Calculated properties

Ce$_3$Cu$_4$Ge$_4$ in Immm was studied in DFT-r2SCAN, where its conventional cell volume (22 atoms) equals 415.1 Å³. YZrBi in I4/mmm was studied in DFT-PBEsol, where its unit cell volume (Z = 4) equals 306.4 Å³. Sc$_2$AlTl in Fm$\bar{3}$m was studied in DFT (LDA), where its volume of the unit cell (16 atoms) equals 319.8 Å³ and its volume per atom equals 19.99 Å³. Within DFT-r2SCAN, Sc$_2$TcCu in P4/mmm is found to have a conventional cell volume (4 atoms) of 67.88 Å³. WFeNi$_6$ in P4/mmm was studied in DFT-r2SCAN, where its unit cell volume (Z = 1) equals 89.94 Å³. Within DFT-PBEsol, Ti$_7$AlN$_2$ in Fm$\bar{3}$m is found to have a cell volume (40 atoms) of 554.4 Å³. BaSnTe$_2$ in R$\bar{3}$m was studied in revPBE, where its unit cell volume (hexagonal axes) equals 480.0 Å³, its number of atoms in the cell equals 12 and its volume per atom equals 40.00 Å³. Within DFT-PBEsol, TiNb$_5$ in P$\bar{6}$m2 is found to have a unit cell volume of 105.6 Å³ and a number of atoms in the cell of 6.